{"formula": "Sr4MnF10", "sg": "I4/m", "xc": "r2SCAN+U", "phonon contribution to the entropy (T = 50 K) [J/(mol K)]": 30, "phonon contribution to the entropy (T = 100 K) [J/(mol K)]": 116, "phonon contribution to the entropy (T = 200 K) [J/(mol K)]": 286, "phonon contribution to the entropy (T = 298 K) [J/(mol K)]": 416, "phonon contribution to the entropy (T = 600 K) [J/(mol K)]": 663, "phonon contribution to the entropy (T = 1000 K) [J/(mol K)]": 850}
{"formula": "tricalcium disilicate (Ca3Si2O7)", "sg": "P2_1/c", "xc": "r2SCAN, quasi-harmonic to first order, at constant pressure, with the electrons' part, if any", "Cp(300 K) from r2SCAN [J/(mol K)]": 215, "experiment": "heat capacity 51.24 cal/(mol K) (298 K)"}
{"formula": "LiAg2CdCl6", "sg": "R3", "xc": "r2SCAN", "energy above the convex hull [meV/atom]": 31, "cohesion energy [eV/atom]": 2.72, "density of states at the Fermi energy [per eV per atom]": 0.53, "band value of the electronic specific heat coefficient [mJ/(mol K²)]": 12.4, "theoretical density [g/cc]": 4.02}
{"formula": "Ti2WCr3", "sg": "P4/mmm", "xc": "PBEsol+DMFT", "electronic specific-heat coefficient γ [mJ/(mol K²)]": 36.570}
{"formula": "La2FeGaO6", "sg": "P21/c", "xc": "r2SCAN+U", "phonon contribution to the entropy (T = 50 K) [J/(mol K)]": 14, "phonon contribution to the entropy (T = 100 K) [J/(mol K)]": 54, "phonon contribution to the entropy (T = 200 K) [J/(mol K)]": 143, "phonon contribution to the entropy (T = 298 K) [J/(mol K)]": 217, "phonon contribution to the entropy (T = 600 K) [J/(mol K)]": 373, "phonon contribution to the entropy (T = 1000 K) [J/(mol K)]": 495}
{"formula": "Ca2PdCu3As4", "sg": "P-4m2", "xc": "r2SCAN", "energy above the convex hull [meV/atom]": 63, "cohesion energy [eV/atom]": 3.75, "density of states at the Fermi energy [per eV per atom]": 0.37, "band value of the electronic specific heat coefficient [mJ/(mol K²)]": 8.8, "theoretical density [g/cc]": 6.26}
{"formula": "Sr2CuZnO4", "sg": "P4/mmm", "case": "under biaxial strain of -1% in the (001) plane", "xc": "PBEsol+DMFT", "electronic specific-heat coefficient γ [mJ/(mol K²)]": 5.056}
{"formula": "D019 titanium trialuminide (TiAl3)", "xc": "r2SCAN", "lowest zone-center optical phonon frequency (negative if imaginary) [1/cm]": 155.3, "mean coefficient of linear thermal expansion at room temperature [ppm/°C]": 10.98, "α⊥c(300 K) [ppm/°C]": 11.63, "linear thermal expansion coefficient parallel to the c axis at room temperature [ppm/°C]": 9.694, "Grüneisen coefficient at a temperature of 300 K": 1.571, "constant-pressure heat capacity (Cp) at room temperature [J/(mol K)]": 90.44, "experiment": "TiAl3 (I4/mmm): linear thermal expansion coefficient 13.5 10⁻⁶/K, linear thermal expansion coefficient 14 10⁻⁶/K; TiAl3 (I4/mmm): heat capacity 98.38 J/(mol K) (298 K)"}
{"formula": "CaIr2Ga9", "sg": "P6/mmm", "xc": "r2SCAN", "energy above the convex hull [meV/atom]": 53, "cohesion energy [eV/atom]": 3.88, "density of states at the Fermi energy [per eV per atom]": 0.15, "band value of the electronic specific heat coefficient [mJ/(mol K²)]": 4.1, "theoretical density [g/cc]": 7.96, "heat of formation with spin-orbit effects included [eV/atom]": -0.388}
{"formula": "WIr3", "sg": "Pm-3m", "xc": "PBEsol", "lowest zone-center optical phonon frequency (negative if imaginary) [1/cm]": 112.2, "mean coefficient of linear thermal expansion at room temperature [ppm/°C]": 6.443, "Grüneisen coefficient at a temperature of 300 K": 2.632, "constant-pressure heat capacity (Cp) at room temperature [J/(mol K)]": 99.32, "entropy (298.15 K) [J/(mol K)]": 144.00}
{"formula": "Ba3Zn2As4", "sg": "C2/m", "xc": "r2SCAN+rVV10, harmonic", "highest frequency in the r²SCAN phonon dispersion [1/cm]": 244, "r²SCAN-calculated S_vib at 298 K [J/(mol K)]": 373.5, "frequency of the most unstable phonon mode from r2SCAN (negative, or 0 if all modes are stable) [1/cm]": 0, "RMS displacement of Zn along one axis at 0 K (r2SCAN+rVV10) [Å]": 0.0485, "average vibrational frequency of Zn (r2SCAN) [1/cm]": 127, "r²SCAN average force constant of zinc [N/m]": 69}
{"formula": "LaY2InN", "sg": "P4/mmm", "xc": "PET-OMAD-S (machine-learned potential)", "mean coefficient of linear thermal expansion at room temperature [ppm/°C]": 9.269, "Grüneisen coefficient at a temperature of 300 K": 1.311, "constant-pressure heat capacity (Cp) at room temperature [J/(mol K)]": 118.45, "entropy (298.15 K) [J/(mol K)]": 188.05}
{"formula": "SrCa2P2", "sg": "P-3m1", "xc": "a learned potential, harmonic, at constant volume, without any electrons' part, on a structure that the potential relaxed and DFT didn't", "harmonic phonon heat capacity at 298 K calculated with a machine-learned potential [J/(mol K)]": 116.0}
{"formula": "amorphous Ag–Sb–Se (5 at.% Ag, 32 at.% Sb and 63 at.% Se)", "xc": "r2SCAN+rVV10", "remark": "a learned potential made the glass", "S_vib(300 K) [k_B per atom]": 5.46, "energy of zero-point motion [meV/atom]": 21.5}
{"formula": "bismuth metasilicate (Bi2SiO5)", "sg": "Cmc2_1", "xc": "r2SCAN, harmonic", "upper-to-lower edge frequency ratio of the lowest phonon band gap (r2SCAN, 1 if no gap)": 1.27, "E_ZPE (r2SCAN) [meV/atom]": 68.2, "r²SCAN-calculated S_vib at 298 K [J/(mol K)]": 183.2}
{"formula": "Sr2PF", "sg": "Pmmn", "xc": "r2SCAN, harmonic", "upper-to-lower edge frequency ratio of the lowest phonon band gap (r2SCAN, 1 if no gap)": 1, "E_ZPE (r2SCAN) [meV/atom]": 30.9, "r²SCAN-calculated S_vib at 298 K [J/(mol K)]": 134.8}